{"formula": "HfPt6Zn", "sg": "P4/mmm, no. 123", "xc": "DFT-r2SCAN", "average interband ε₂ between 800 and 2500 nm": 31}
{"formula": "Y3Ga8", "sg": "C2/m", "xc": "DFT-r2SCAN", "average interband ε₂ between 800 and 2500 nm": 26}
{"formula": "VW", "sg": "Imma", "xc": "DFT-r2SCAN", "average interband ε₂ between 800 and 2500 nm": 42}
{"formula": "BaNiIrZn", "sg": "R3m, no. 160", "xc": "DFT-r2SCAN", "average interband ε₂ between 800 and 2500 nm": 32}
{"formula": "La2Rh2Ir3B4", "sg": "Fmmm, no. 69", "xc": "DFT-r2SCAN", "average interband ε₂ between 800 and 2500 nm": 24}
{"formula": "BaSrCuGe", "sg": "R3m, no. 160", "xc": "r²SCAN+rVV10", "average interband ε₂ between 800 and 2500 nm": 20}
{"formula": "ZrIr6Al5", "sg": "Cmmm, no. 65", "xc": "DFT-r2SCAN", "average interband ε₂ between 800 and 2500 nm": 26}
{"formula": "TiMoZn6", "sg": "P4/mmm, no. 123", "xc": "DFT-r2SCAN", "average interband ε₂ between 800 and 2500 nm": 21}
{"formula": "SrAg2Sn2", "sg": "I4/mmm, no. 139", "xc": "DFT-r2SCAN", "average interband ε₂ between 800 and 2500 nm": 12}
{"formula": "Ti6BeSb2", "sg": "P-62m, no. 189", "xc": "DFT-r2SCAN", "average interband ε₂ between 800 and 2500 nm": 36}
{"formula": "Ag5As", "sg": "Amm2", "xc": "DFT-r2SCAN", "average interband ε₂ between 800 and 2500 nm": 42}
{"formula": "Pd4Sn", "sg": "Fdd2, no. 43", "xc": "DFT-r2SCAN", "average interband ε₂ between 800 and 2500 nm": 34}